Computed values

Measurements on SiO2 (amorphous) find a surface ionisation energy of 9.4 eV. According to revPBE+D3(BJ), β-cristobalite SiO2 (1 1 0) in I-42d, No. 122 (10.7 Å thick film) has a surface ionization energy of 8.1 eV.
At the r2SCAN level, Cr2LiO4 in P2/m, No. 10 shows a volume of 9 Å³/atom.
According to GLLB-SC, delafossite AlCuO2 in R-3m, No. 166 (+0.5% isotropic strain within the (0001) plane) has a calculated smallest direct gap of 4.525 eV.
According to MACE-MPA-0 (machine-learned potential), Ni2CoFe in Pmmm, No. 47 has a lowest optical phonon at the zone centre (negative if imaginary) of 138.4 cm⁻¹.